Calculated properties

Nb2Mn3Ni3Li4O16 [P1]
functional: r²SCAN+U
cell volume V: 290.9 Å³
number of atoms in the cell: 28

V [Im-3m]
functional: PBEsol
cell volume V (2 atoms): 25.93 Å³

Na2MnGe2Se6 [I4/mcm]
functional: RPBE
cell volume V: 1324 Å³
number of atoms in the cell: 44

BaCuGa intermetallic [I41md]
functional: r2SCAN
cell volume V (Z = 4): 318.5 Å³
volume per atom: 26.54 Å³

Al [R-3m]
functional: r²SCAN+SOC
cell volume V (hexagonal axes, 36 atoms): 843.0 Å³

La2PdZn2 intermetallic [C2/m]
functional: SG4
cell volume V (Z = 2): 219.6 Å³

Rb2Na intermetallic [P-3m1]
functional: PBEsol
cell volume V: 403.5 Å³
number of formula units Z: 2

ZrHf2CN [R3m]
functional: PBEsol
cell volume V (hexagonal axes): 215.7 Å³
number of atoms in the cell: 15

TcCdY6Si8O28 [P1]
functional: r2SCAN
cell volume V (Z = 1): 552.6 Å³

MgHfCuIn intermetallic [P4mm]
functional: r2SCAN
cell volume V: 75.28 Å³
number of atoms in the cell: 4

cadmium mercury zinc sulfide Cd2HgZnS4 [Pmm2]
functional: PET-OMat-S (machine-learned potential)
cell volume V (8 atoms): 197.7 Å³

RhBC2N2 [P-4m2]
functional: r2SCAN
cell volume V: 52.14 Å³
number of atoms in the cell: 6